According to r2SCAN+U, Ni₂CoV₃(PO₄)₆ (space group R3, rhombohedral) has a unit cell volume (hexagonal axes) of 1268 Å³, a number of atoms in the cell of 108 and a volume per atom of 11.74 Å³.
At the LAK level, RbBiGeS₄ (space group P2₁/c, monoclinic) shows a unit cell volume of 819.6 Å³, a number of atoms in the cell of 28 and a volume per atom of 29.27 Å³.